Calculated properties

r2SCAN with HSE06's shift gives glassy Se-Ge-Si (28 at.% Ge and 10 at.% Si, balance Se) (remark: a learned potential made the glass) an optical constant n at 1550 nm of 2.570. r2SCAN+rVV10 predicts that ZnSe (110) on top of V2MoO8 (010) has an ideal work of separation of 0.56 J m-2 and a shortest interatomic distance across the interface of 1.94 angstrom.